{"compound": "Ca2Pb5Si", "space_group": "P4/mmm, #123", "method": "PBEsol", "formation energy [eV/atom]": -0.25}